Computed values

| Crystal | Symmetry | Case | Method | Remark | Surface energy [J/m²] |
|---|---|---|---|---|---|
| fischesserite Ag3AuSe2 | - | (4 1 1)-oriented surface | r2SCAN | perhaps lowered by a distortion | 0.46 |
| C6Te2F12 | P21/c | (1 0 2)-oriented surface | r²SCAN+rVV10 | - | 0.14 |
| ScHfIrPd | F-43m | (1 1 0)-oriented surface, t_film = 4.6 Å | r2SCAN | - | 1.48 |
| Ca3YO4 | Pm-3m | (1 1 0)-oriented surface | r2SCAN | - | 1.02 |
| ZnAl4As4Se | R3m | (11-20)-oriented surface, t_film = 4.0 Å | PBEsol | - | 0.61 |
| NbIr2Cu | I4/mmm | (100) surface, 7.9 Å film | HSE06 | doubtful: it includes the strain energy of another functional's geometry | 2.94 |
| BiMnO3 (bismuth manganite) | Pnma | (1 0 1)-oriented surface | r2SCAN | - | 0.71 |
| Ti3Ru3AsP2 | P-6 | (10-11) surface | r²SCAN+rVV10 | - | 2.24 |
| BaRu2O6 | Pbam | (010) surface, 10.1 Å film | r2SCAN | - | 1.17 |
| PbPo (lead polonide) | Fm-3m | (0 0 1)-oriented surface, t_film = 16.4 Å | r2SCAN | - | 0.20 |
| SrMg2P2 | P-3m1 | (11-20)-oriented surface, t_film = 8.6 Å | PBEsol | - | 0.94 |
| HfZr3Re6Zn2 | P3m1 | (0001) surface | r2SCAN | - | 1.56 |
| TaCo2Ni | R-3m | (0001) surface, 6.2 Å film | r2SCAN | doubtful: it includes the strain energy of another functional's geometry | 2.78 |
| CoAsTe | P213 | (2 1 0)-oriented surface, spin polarization neglected | r2SCAN | - | 1.05 |
| CsB2PO6 | C2/c | (1 0 0)-oriented surface | r2SCAN | may be polar | 1.07 |
| CsRbPdGe2 | C2 | (0 0 1)-oriented surface | r²SCAN+rVV10 | - | 0.37 |
| MnCr2TeO8 | Cmmm | (1 0 0)-oriented surface, t_film = 9.5 Å | HSE06 | not the ground state; doubtful: it includes the strain energy of another functional's geometry | 1.39 |
| CuPt-ordered Ga2AsP | R3m | (01-18) surface | r2SCAN | - | 0.80 |
| Fe6Co2N | I4/mmm | (1 0 1)-oriented surface, t_film = 4.1 Å | HSE06 | doubtful: it includes the strain energy of another functional's geometry | 2.11 |
| NaHf2N3 | Fddd | (0 1 0)-oriented surface | r2SCAN | - | 1.16 |
| Ti5WZn2 | I4/mmm | (1 0 0)-oriented surface, t_film = 4.5 Å | BEEF-vdW | doubtful: it includes the strain energy of another functional's geometry | 1.91 |
| CrZr15O32 | P1 | (0 1 2)-oriented surface | r2SCAN | may be polar | 1.24 |
| Rb2ZnI4 (rubidium tetraiodozincate) | P21/m | (0 1 1)-oriented surface, Rb termination above I | r²SCAN+rVV10 | - | 0.15 |
| Sr(NO3)2 | P21/c | (001) surface | r²SCAN+rVV10 | - | 0.22 |
| Ca2HgCdS4 | I-42m | (1 0 1)-oriented surface | r²SCAN+rVV10 | may be polar | 1.00 |
| Fe2MnGa | Fm-3m | (311) surface | r2SCAN | - | 1.60 |
| Fe2Co | I4/mmm | (1 1 0)-oriented surface, t_film = 5.9 Å | HSE06 | doubtful: it includes the strain energy of another functional's geometry | 2.56 |
| AlGeTe3 | P-31m | (0001)-oriented surface, 3 Te termination above Ge | r²SCAN+rVV10 | - | 0.14 |
| Ba(BF4)3 | P63/m | (10-10)-oriented surface, half a plane of F termination above half a plane of F and B | r2SCAN | The work function lies outside the usual range, so it may be wrong | 0.07 |
| NiMnFeS4 | Imma | (1 1 0)-oriented surface | r2SCAN | - | 0.55 |
| ScSbO3 | R-3 | (0001)-oriented surface | r2SCAN | - | 0.02 |
| BaAg2SiS4 | I-42m | (001) surface | r2SCAN | may be polar | 0.75 |